{"formula": "PrRhGe3", "sg": "I4mm", "xc": "ab initio molecular dynamics (r²SCAN, at a learned potential's melting point)", "ΔH_fus (AIMD) [kJ/mol]": 152.0, "volume change on melting [%]": 8.7, "volume of the solid at the calculated melting point from ab initio molecular dynamics [Å³/atom]": 20.64, "mass density of the liquid phase from first-principles molecular dynamics at the computed melting point [g/cm^3]": 6.83, "average atomic diffusion coefficient in the melt at the calculated melting point (AIMD) [10⁻⁵ cm²/s]": 2.0, "electronic density of states at the Fermi energy, N(EF), in the molten state at the predicted melting temperature (ab initio MD) [per eV and atom]": 0.52}
{"formula": "VFe₆Ge", "sg": "P4/mmm", "xc": "r2SCAN", "formation energy relative to the convex hull [meV per atom]": 48, "cohesive energy [eV per atom]": 4.64, "DOS at the Fermi level [per eV per atom]": 0.78, "band value of the electronic specific heat coefficient [mJ/(mol K²)]": 14.80, "density [g/cm^3]": 7.92}
{"formula": "Sc₃Fe", "sg": "Cmcm", "xc": "r2SCAN", "formation energy relative to the convex hull [meV per atom]": 80, "cohesive energy [eV per atom]": 4.17, "DOS at the Fermi level [per eV per atom]": 0.74, "band value of the electronic specific heat coefficient [mJ/(mol K²)]": 6.96, "density [g/cm^3]": 3.81}
{"formula": "Sc₄Ge₂C", "sg": "I4/mmm", "xc": "r2SCAN", "formation energy relative to the convex hull [meV per atom]": 0.0, "cohesive energy [eV per atom]": 5.39, "DOS at the Fermi level [per eV per atom]": 0.08, "band value of the electronic specific heat coefficient [mJ/(mol K²)]": 1.33, "density [g/cm^3]": 4.21}
{"formula": "TaMo3Se6Te2", "sg": "Cm", "xc": "PBEsol+DMFT", "γ [mJ/(mol K²)]": 13.44}
{"formula": "TiPdAu2", "sg": "Pmmn", "case": "(100) surface, 9.4 Å film", "xc": "PBEsol+DMFT", "γ [mJ/(mol K²)]": 9.960}
{"formula": "CoGaAl", "sg": "P4₂/mmc", "xc": "PBEsol+DMFT", "γ [mJ/(mol K²)]": 4.590}
{"formula": "PaRuIn", "sg": "C2/m", "xc": "r2SCAN", "formation energy relative to the convex hull [meV per atom]": 0.0, "cohesive energy [eV per atom]": 5.55, "DOS at the Fermi level [per eV per atom]": 0.60, "band value of the electronic specific heat coefficient [mJ/(mol K²)]": 4.26, "density [g/cm^3]": 11.21, "formation energy per atom including spin-orbit coupling [eV per atom]": -0.532}
{"formula": "ZrW₂MoSi₄", "sg": "C2/m", "xc": "PBEsol+DMFT", "γ [mJ/(mol K²)]": 9.768}
{"formula": "Zr₂CoSi₂", "sg": "Immm", "xc": "PBEsol+DMFT", "γ [mJ/(mol K²)]": 8.060}
{"formula": "Sr₃CrN₃", "sg": "P6₃/m", "xc": "r2SCAN", "vibrational entropy at 50 K [J/(mol K)]": 17.5, "vibrational entropy at 100 K [J/(mol K)]": 58.8, "vibrational entropy at 200 K [J/(mol K)]": 133.0, "vibrational entropy at 298 K [J/(mol K)]": 186.9, "vibrational entropy at 600 K [J/(mol K)]": 296.1, "vibrational entropy at 1000 K [J/(mol K)]": 381.5}
{"formula": "BaCaFe4O7", "sg": "Cc", "xc": "r²SCAN+U", "CV at 50 K [J/(mol K)]": 58, "CV at 100 K [J/(mol K)]": 130, "CV at 200 K [J/(mol K)]": 218, "CV at 298 K [J/(mol K)]": 263, "CV at 600 K [J/(mol K)]": 306, "CV at 1000 K [J/(mol K)]": 317}
{"formula": "Mg₃Mn₂O₈", "sg": "Cmce", "xc": "r²SCAN+U", "vibrational entropy at 50 K [J/(mol K)]": 6, "vibrational entropy at 100 K [J/(mol K)]": 36, "vibrational entropy at 200 K [J/(mol K)]": 126, "vibrational entropy at 298 K [J/(mol K)]": 209, "vibrational entropy at 600 K [J/(mol K)]": 398, "vibrational entropy at 1000 K [J/(mol K)]": 554}
{"formula": "AgCu₂Cl₄", "sg": "P4̄2m", "case": "pressure: 2 GPa", "xc": "PBEsol+DMFT", "γ [mJ/(mol K²)]": 30.653}
{"formula": "Ni2PtAg3Bi6", "sg": "R-3", "case": "-0.5% biaxial strain in the (0001) plane", "xc": "PBEsol+DMFT", "γ [mJ/(mol K²)]": 12.29}
{"formula": "Mg3Ni2Cu", "sg": "Cmmm", "xc": "PBEsol+DMFT", "γ [mJ/(mol K²)]": 8.778}